Computed values

At the MACE-MPA-0 (a learned potential that was trained on PBE), at its own relaxed structure and not DFT's level, Ir2S3 (#60) shows a conventional cell volume of 327.2 Å³ and a number of formula units Z of 4.
According to GGA-PBEsol, LiPbAs (P42/mmc) has a volume of the conventional unit cell (6 atoms) of 163.3 Å³ and a volume per atom of 27.21 Å³.